compound & symmetry & theory & result \\
\hline
C$_{12}$H$_{18}$O$_{7}$ & No. 2 & r²SCAN+rVV10 & unit-cell volume 647.5 Å³; number of formula units Z 2 \\
MgSc5CuNi5 & Cm & DFT-PBEsol & unit-cell volume 364.9 Å³; number of formula units Z 2; volume per atom 15.21 Å³ \\
UO2Cl2 & Pnma & DFT-PBE & unit-cell volume (Z = 4) 454.0 Å³ \\
Zr$_{2}$SiAsTe$_{2}$ & No. 115 & r²SCAN+D3(BJ) & unit-cell volume (6 atoms) 138.3 Å³ \\
NiRh$_{4}$ & No. 139 & DFT-PBEsol & unit-cell volume (10 atoms) 129.2 Å³ \\
FeY$_{6}$Te$_{2}$ & No. 189 & r²SCAN+rVV10 & unit-cell volume (Z = 1) 242.5 Å³ \\
Ta2Au2C & R-3m & DFT-PBEsol & unit-cell volume (hexagonal axes, Z = 3) 225.8 Å³; volume per atom 15.05 Å³ \\
Mn$_{2}$ZnS$_{4}$ & No. 227 & DFT-r2SCAN & unit-cell volume (Z = 8) 1034 Å³ \\
Ca13Al14 & C2/m & DFT-r2SCAN & unit-cell volume (54 atoms) 1394 Å³; volume per atom 25.82 Å³ \\
PbZrBa$_{2}$O$_{6}$ & No. 225 & DFT-PBEsol & unit-cell volume 603.1 Å³; number of atoms in the cell 40; volume per atom 15.08 Å³ \\
Ga$_{2}$InAs$_{3}$ & No. 8 & SevenNet-0+D3(BJ) (machine-learned potential) & unit-cell volume (12 atoms) 295.6 Å³ \\
ScLa$_{6}$Ca & No. 123 & DFT-r2SCAN & unit-cell volume 299.5 Å³; number of atoms in the cell 8 \\
β-Ga$_{2}$O$_{3}$ & No. 12 & DFT-HSE06 & unit-cell volume (20 atoms) 210.6 Å³ \\
Ni$_{2}$AsBi & No. 187 & PET-OMat-S (machine-learned potential) & unit-cell volume (Z = 1) 68.30 Å³ \\
PdSr$_{3}$Ba & No. 221 & DFT-r2SCAN & unit-cell volume (5 atoms) 233.1 Å³; volume per atom 46.62 Å³ \\
AgMn$_{3}$Ti$_{8}$ & No. 123 & DFT-HSE06 & unit-cell volume (Z = 1) 182.1 Å³; volume per atom 15.18 Å³ \\